{"compound": "Ga2Pt2ScZn2", "space_group": "#166", "method": "r2SCAN", "colour CIELAB (L*)": 77, "colour CIELAB (a*)": -1, "colour CIELAB (b*)": 2, "colour CIELAB (C*)": 2}
{"compound": "Co3Pd5", "space_group": "#123", "method": "r2SCAN", "colour CIELAB (L*)": 85, "colour CIELAB (a*)": 0.00, "colour CIELAB (b*)": 4, "colour CIELAB (C*)": 4}
{"compound": "Ge4Lu3", "space_group": "#63", "method": "r2SCAN", "colour CIELAB (L*)": 77, "colour CIELAB (a*)": 2, "colour CIELAB (b*)": 1, "colour CIELAB (C*)": 2}
{"compound": "Fe5Zn4", "space_group": "#139", "method": "r2SCAN", "colour CIELAB (L*)": 80, "colour CIELAB (a*)": 3, "colour CIELAB (b*)": 5, "colour CIELAB (C*)": 6}
{"compound": "Pt4Zr3", "space_group": "#148", "method": "r2SCAN", "colour CIELAB (L*)": 77, "colour CIELAB (a*)": 1, "colour CIELAB (b*)": 6, "colour CIELAB (C*)": 6}
{"compound": "MnNiRhZn", "space_group": "#216", "method": "r2SCAN", "colour CIELAB (L*)": 77, "colour CIELAB (a*)": 2, "colour CIELAB (b*)": 6, "colour CIELAB (C*)": 7}
{"compound": "La6Se5Sn", "space_group": "#12", "method": "r2SCAN+rVV10", "colour CIELAB (L*)": 60, "colour CIELAB (a*)": 4, "colour CIELAB (b*)": 3, "colour CIELAB (C*)": 5}
{"compound": "MgNi3As2", "space_group": "C2/m", "method": "r2SCAN", "colour CIELAB (L*)": 76, "colour CIELAB (a*)": 1, "colour CIELAB (b*)": 6, "colour CIELAB (C*)": 6}
{"compound": "MoPt", "space_group": "Pmma", "method": "r2SCAN", "colour CIELAB (L*)": 81, "colour CIELAB (a*)": 1, "colour CIELAB (b*)": -3, "colour CIELAB (C*)": 3}
{"compound": "NiYZn", "space_group": "#62", "method": "r2SCAN", "colour CIELAB (L*)": 80, "colour CIELAB (a*)": 2, "colour CIELAB (b*)": -4, "colour CIELAB (C*)": 4}
{"compound": "AuLa2Ni", "space_group": "#31", "method": "r2SCAN", "colour CIELAB (L*)": 80, "colour CIELAB (a*)": 4, "colour CIELAB (b*)": 2, "colour CIELAB (C*)": 4}
{"compound": "Co3MoTi4", "space_group": "#123", "method": "r2SCAN", "colour CIELAB (L*)": 78, "colour CIELAB (a*)": 0.00, "colour CIELAB (b*)": -2, "colour CIELAB (C*)": 2}